orthorhombic C<sub>4</sub>H<sub>6</sub>N<sub>2</sub>OS (space group No. 19) by r2SCAN+rVV10 shifted to the HSE06 gap → refractive index at long wavelengths 1.73, electronic permittivity 3.01, refractive index at 589 nm 1.77, birefringence at long wavelengths 0.043, birefringence at 589 nm 0.045, Abbe number 32
trigonal NaAcBe<sub>2</sub>H<sub>8</sub> (space group No. 147) by r2SCAN shifted to the HSE06 gap → refractive index at long wavelengths 1.82, electronic permittivity 3.30, refractive index at 589 nm 1.86, birefringence at long wavelengths 0.016, birefringence at 589 nm 0.022, Abbe number 25
Cs3H2I (space group P-3m1) by r2SCAN+rVV10 shifted to the HSE06 gap → refractive index at long wavelengths 1.71, electronic permittivity 2.94, refractive index at 589 nm 1.76, birefringence at long wavelengths 0.024, birefringence at 589 nm 0.029, Abbe number 20
monoclinic C<sub>12</sub>H<sub>8</sub>Cl<sub>2</sub>MnN<sub>4</sub> (space group No. 14) by r2SCAN+rVV10 shifted to the HSE06 gap → refractive index at long wavelengths 1.79, electronic permittivity 3.20, refractive index at 589 nm 1.83, birefringence at long wavelengths 0.395, birefringence at 589 nm 0.434, Abbe number 25
rhombohedral Na<sub>2</sub>SrMnBr<sub>6</sub> (space group No. 146) by r2SCAN+U+rVV10 shifted to the HSE06 gap → refractive index at long wavelengths 1.77, electronic permittivity 3.13, refractive index at 589 nm 1.80, birefringence at long wavelengths 0.003, birefringence at 589 nm 0.003, Abbe number 33
cubic Ba<sub>4</sub>CrSn<sub>3</sub>O<sub>12</sub> (space group No. 229) by r2SCAN+U shifted to the HSE06 gap → refractive index at long wavelengths 2.07, electronic permittivity 4.29, refractive index at 589 nm 2.15, onset of direct absorption at 1 per μm 2.51 eV, calculated onset above band gap 0.20 eV, onset of direct absorption at 10 per μm 3.01 eV
monoclinic TlPb<sub>2</sub>LaSe<sub>4</sub> (space group No. 10) by r2SCAN+rVV10 shifted to the HSE06 gap → refractive index at long wavelengths 3.30, electronic permittivity 10.9, refractive index at 589 nm 3.95, birefringence at long wavelengths 0.055, birefringence at 589 nm 0.081, onset of direct absorption at 1 per μm 1.48 eV
BaTa2O6 (space group P-31m) by r2SCAN shifted to the HSE06 gap → refractive index at long wavelengths 1.92, electronic permittivity 3.67, refractive index at 589 nm 1.95, birefringence at long wavelengths 0.061, birefringence at 589 nm 0.066, Abbe number 40
tetragonal RbLa<sub>2</sub>Ti<sub>2</sub>TaO<sub>10</sub> (space group No. 99) by r2SCAN shifted to the HSE06 gap → refractive index at long wavelengths 2.04, electronic permittivity 4.16, refractive index at 589 nm 2.09, birefringence at long wavelengths 0.063, birefringence at 589 nm 0.062, Abbe number 31
trigonal KZnInF<sub>6</sub> (space group No. 163) by r2SCAN shifted to the HSE06 gap → refractive index at long wavelengths 1.40, electronic permittivity 1.97, refractive index at 589 nm 1.41, birefringence at long wavelengths 0.017, birefringence at 589 nm 0.018, Abbe number 89
BaMgSe2 (space group Cmcm) by r2SCAN+rVV10 shifted to the HSE06 gap → refractive index at long wavelengths 2.21, electronic permittivity 4.88, refractive index at 589 nm 2.31, birefringence at long wavelengths 0.042, birefringence at 589 nm 0.040, Abbe number 16
triclinic C<sub>18</sub>H<sub>16</sub>MnN<sub>5</sub>O<sub>4</sub> (space group No. 2) by r2SCAN+rVV10 shifted to the HSE06 gap → refractive index at long wavelengths 1.84, electronic permittivity 3.40, refractive index at 589 nm 1.91, birefringence at long wavelengths 0.339, birefringence at 589 nm 0.371, Abbe number 18
K2SrPaSe4 (space group P2/m) by r2SCAN+rVV10 shifted to the HSE06 gap → refractive index at long wavelengths 2.10, electronic permittivity 4.42, refractive index at 589 nm 2.19, birefringence at long wavelengths 0.115, birefringence at 589 nm 0.144, onset of direct absorption at 1 per μm 2.55 eV
monoclinic Ba<sub>2</sub>(PO<sub>4</sub>)I (space group No. 14) by r2SCAN shifted to the HSE06 gap → refractive index at long wavelengths 1.76, electronic permittivity 3.11, refractive index at 589 nm 1.79, birefringence at long wavelengths 0.027, birefringence at 589 nm 0.030, Abbe number 37
Cs2ReI4Br2 (space group C2/m) by r2SCAN+rVV10 shifted to the HSE06 gap → refractive index at long wavelengths 2.15, electronic permittivity 4.63, refractive index at 589 nm 2.39, birefringence at long wavelengths 0.135, birefringence at 589 nm 0.299, onset of direct absorption at 1 per μm 2.41 eV
monoclinic Li<sub>3</sub>HoEr<sub>2</sub>Se<sub>6</sub> (space group No. 12) by r2SCAN shifted to the HSE06 gap → refractive index at long wavelengths 2.46, electronic permittivity 6.06, refractive index at 589 nm 2.62, birefringence at long wavelengths 0.109, birefringence at 589 nm 0.149, onset of direct absorption at 1 per μm 3.60 eV
CuNiGaF6 (space group P-31c) by r2SCAN+U shifted to the HSE06 gap → refractive index at long wavelengths 1.61, electronic permittivity 2.60, refractive index at 589 nm 1.69, birefringence at long wavelengths 0.011, birefringence at 589 nm 0.004, onset of direct absorption at 1 per μm 2.57 eV
monoclinic Li<sub>2</sub>PbSiSe<sub>4</sub> (space group No. 8) by r2SCAN shifted to the HSE06 gap → refractive index at long wavelengths 2.69, electronic permittivity 7.25, refractive index at 589 nm 3.04, birefringence at long wavelengths 0.066, birefringence at 589 nm 0.137, onset of direct absorption at 1 per μm 2.56 eV
monoclinic RbNaBeBr<sub>4</sub> (space group No. 11) by r2SCAN+rVV10 shifted to the HSE06 gap → refractive index at long wavelengths 1.72, electronic permittivity 2.97, refractive index at 589 nm 1.75, birefringence at long wavelengths 0.008, birefringence at 589 nm 0.009, Abbe number 40
monoclinic Rb<sub>2</sub>BiPuS<sub>4</sub> (space group No. 10) by r2SCAN+rVV10 shifted to the HSE06 gap → refractive index at long wavelengths 2.31, electronic permittivity 5.33, refractive index at 589 nm 2.42, birefringence at long wavelengths 0.193, birefringence at 589 nm 0.246, onset of direct absorption at 1 per μm 2.82 eV
trigonal Nb<sub>3</sub>SI<sub>4</sub>Cl<sub>3</sub> (space group No. 156) by r2SCAN+rVV10 shifted to the HSE06 gap → refractive index at long wavelengths 2.74, electronic permittivity 7.49, refractive index at 589 nm 2.81, birefringence at long wavelengths 0.505, birefringence at 589 nm 0.028, onset of direct absorption at 1 per μm 1.67 eV
monoclinic NaCrSnS<sub>4</sub> (space group No. 6) by r2SCAN shifted to the HSE06 gap → refractive index at long wavelengths 2.49, electronic permittivity 6.19, refractive index at 589 nm 2.71, birefringence at long wavelengths 0.306, birefringence at 589 nm 0.436, onset of direct absorption at 1 per μm 2.73 eV
trigonal RbCdIrCl<sub>6</sub> (space group No. 149) by r2SCAN+rVV10 shifted to the HSE06 gap → refractive index at long wavelengths 1.79, electronic permittivity 3.20, refractive index at 589 nm 1.83, birefringence at long wavelengths 0.039, birefringence at 589 nm 0.046, Abbe number 30
orthorhombic dicesium trisulfide (space group No. 36) by r2SCAN+rVV10 shifted to the HSE06 gap → refractive index at long wavelengths 1.98, electronic permittivity 3.90, refractive index at 589 nm 2.07, birefringence at long wavelengths 0.263, birefringence at 589 nm 0.314, onset of direct absorption at 1 per μm 2.63 eV
C8H13CdCl2N5O4 (space group P-1) by r2SCAN+rVV10 shifted to the HSE06 gap → refractive index at long wavelengths 1.73, electronic permittivity 3.01, refractive index at 589 nm 1.77, birefringence at long wavelengths 0.233, birefringence at 589 nm 0.266, Abbe number 27
orthorhombic NaMgIrO<sub>4</sub> (space group No. 74) by r2SCAN shifted to the HSE06 gap → refractive index at long wavelengths 2.20, electronic permittivity 4.83, refractive index at 589 nm 2.44, birefringence at long wavelengths 0.449, birefringence at 589 nm 0.654, onset of direct absorption at 1 per μm 2.26 eV
orthorhombic Rb<sub>4</sub>At<sub>3</sub>Br (space group No. 65) by r2SCAN shifted to the HSE06 gap+SOC → refractive index at long wavelengths 1.74, electronic permittivity 3.04, refractive index at 589 nm 1.80, birefringence at long wavelengths 0.002, birefringence at 589 nm 0.003, Abbe number 16
monoclinic BaNb<sub>3</sub>O<sub>7</sub>N (space group No. 8) by r2SCAN shifted to the HSE06 gap → refractive index at long wavelengths 2.19, electronic permittivity 4.79, refractive index at 589 nm 2.29, birefringence at long wavelengths 0.153, birefringence at 589 nm 0.199, onset of direct absorption at 1 per μm 2.85 eV
tetragonal Rb<sub>3</sub>TlBr<sub>4</sub> (space group No. 139) by r2SCAN+rVV10 shifted to the HSE06 gap → refractive index at long wavelengths 1.76, electronic permittivity 3.08, refractive index at 589 nm 1.80, birefringence at long wavelengths 0.013, birefringence at 589 nm 0.021, Abbe number 22
triclinic C<sub>14</sub>H<sub>32</sub>Br<sub>6</sub>P<sub>2</sub>Se (space group No. 2) by r2SCAN+rVV10 shifted to the HSE06 gap → refractive index at long wavelengths 1.86, electronic permittivity 3.46, refractive index at 589 nm 1.93, birefringence at long wavelengths 0.176, birefringence at 589 nm 0.239, Abbe number 15
monoclinic NaSr<sub>2</sub>AcO<sub>4</sub> (space group No. 10) by r2SCAN shifted to the HSE06 gap → refractive index at long wavelengths 1.84, electronic permittivity 3.39, refractive index at 589 nm 1.88, birefringence at long wavelengths 0.038, birefringence at 589 nm 0.041, Abbe number 36
monoclinic KFe<sub>2</sub>(PO<sub>4</sub>)<sub>2</sub> (space group No. 14) by r2SCAN+U shifted to the HSE06 gap → refractive index at long wavelengths 1.77, electronic permittivity 3.14, refractive index at 589 nm 1.83, birefringence at long wavelengths 0.042, birefringence at 589 nm 0.024, onset of direct absorption at 1 per μm 1.74 eV